Remeika phase Sn$_{13}$Rh$_4$Pr$_3$ by DFT-r2SCAN (remark: 4f levels left out) => E above hull 0.0 meV atom⁻¹, N(E$_F$) 0.31 per eV per atom, γ$_{band}$ 14.6 mJ/(mol K²), calculated density 8.46 g cm⁻³, SOC-corrected formation energy -0.578 eV per atom
Zn$_5$Ni$_4$Co in P4/mmm by DFT-r2SCAN => E above hull 20 meV atom⁻¹, energy of cohesion 3.27 eV per atom, N(E$_F$) 0.31 per eV per atom, γ$_{band}$ 7.3 mJ/(mol K²), calculated density 8.82 g cm⁻³
ZnNi$_3$La$_3$ in Cmcm by PET-OMat, by thermodynamic integration => melting point predicted by a universal machine-learning interatomic potential 715 K, uMLIP-predicted latent heat of melting 56.0 kJ/mol, solid-to-liquid volume change predicted by a foundation-model potential 4.2 %
EuAl$_2$CmO$_6$ in Imm2 by DFT-r2SCAN => E above hull 8 meV atom⁻¹, energy of cohesion 6.39 eV per atom, N(E$_F$) 0.27 per eV per atom, γ$_{band}$ 0.77 ×10⁻⁴ k_B/K per atom, calculated density 8.71 g cm⁻³, total magnetization 13 μB per formula unit
GaIrTiSc in P4mm by PBEsol+DMFT => Sommerfeld coefficient γ 10.264 mJ/(mol K²)
amorphous Al89Ba11 oxynitride with 43% N by r²SCAN+rVV10 (remark: a learned potential made the glass) => vibrational entropy (300 K) 1.72 k_B per atom, phonon zero-point energy 87.7 meV atom⁻¹
InPt$_2$Sb in Pbcm by DFT-r2SCAN => E above hull 7 meV atom⁻¹, energy of cohesion 4.64 eV per atom, N(E$_F$) 0.38 per eV per atom, γ$_{band}$ 3.60 mJ/(mol K²), calculated density 12.73 g cm⁻³, SOC-corrected formation energy -0.529 eV per atom
Au$_{10}$PdCu in C2/m by PBEsol+DMFT => Sommerfeld coefficient γ 10.31 mJ/(mol K²)
Sn$_3$CuPd$_4$La$_2$ in P-4m2 by DFT-r2SCAN => E above hull 36 meV atom⁻¹, energy of cohesion 4.55 eV per atom, N(E$_F$) 0.57 per eV per atom, γ$_{band}$ 13.4 mJ/(mol K²), calculated density 8.56 g cm⁻³, SOC-corrected formation energy -0.752 eV per atom
In$_2$Pd$_9$Ti in P4/mmm by DFT-r2SCAN => E above hull 11 meV atom⁻¹, energy of cohesion 4.42 eV per atom, N(E$_F$) 0.55 per eV per atom, γ$_{band}$ 15.5 mJ/(mol K²), calculated density 10.97 g cm⁻³
Zn$_6$PtPd$_5$ in Immm by DFT-r2SCAN => E above hull 9 meV atom⁻¹, energy of cohesion 3.51 eV per atom, N(E$_F$) 0.30 per eV per atom, γ$_{band}$ 8.5 mJ/(mol K²), calculated density 11.1 g cm⁻³, SOC-corrected formation energy -0.589 eV per atom
RbIn$_3$Cr$_2$O$_{14}$H$_6$ in R-3m by DFT-r2SCAN => isochoric heat capacity C$_V$ at T = 50 K 94 J/(mol K), isochoric heat capacity C$_V$ at T = 100 K 198 J/(mol K), isochoric heat capacity C$_V$ at T = 200 K 338 J/(mol K), isochoric heat capacity C$_V$ at T = 298 K 424 J/(mol K), isochoric heat capacity C$_V$ at T = 600 K 533 J/(mol K), isochoric heat capacity C$_V$ at T = 1000 K 580 J/(mol K)